With GW (G₀W₀@HSE06), we obtain for CsAuSe (space group Cmcm) a computed VBM–CBM gap of 3.52 eV.

With HSE06@PBE, we obtain for zinc-blende CdS (space group F-43m) a computed VBM–CBM gap of 2.03 eV. Measurements on it find a band gap of 2.5 eV (cubic, 298 K).

With PBEsol, we obtain for the titanium niobium carbide TiNbC (space group P3m1) a computed VBM–CBM gap of 0.00 eV.

With HSE06, we obtain for Cu2HgTeI2 (space group Cmc2_1) a computed VBM–CBM gap of 2.01 eV.

Calculations on the zirconium nickel platinum germanide Zr2NiPtGe2 (space group P-4m2) (4/4 superlattice) with PBEsol yield a computed VBM–CBM gap of 0.46 eV.

Calculations on the La-Pt-In compound La3Pt4In4 (space group Pbam) with r2SCAN yield a computed VBM–CBM gap of 0.00 eV.

Calculations on zinc-blende AlAs (space group F-43m) (-2% biaxial strain in the (111) plane) with MS2 yield a computed VBM–CBM gap of 1.62 eV. In experiments on unstrained AlAs (F-43m), the band gap is 2.17 eV (298 K).

With HSE06@PBE, we obtain for the sodium indium selenide NaInSe2 (space group R-3m) ((0001) in-plane biaxial strain of -1.2%) a computed VBM–CBM gap of 1.76 eV.

Calculations on Heusler HfPd2Ga (with the lattice vectors of HfPd2Al) with r2SCAN yield a computed VBM–CBM gap of 0.00 eV.

With HSE06, we obtain for (SCl3)(ICl4) (space group Cm) a computed VBM–CBM gap of 2.92 eV.

With HSE06, we obtain for KGeClF2 (space group P2_1/m) a computed VBM–CBM gap of 4.67 eV.

Calculations on Mn2(SO4)3 (space group P2_12_12_1) with r2SCAN+U yield a computed VBM–CBM gap of 1.27 eV.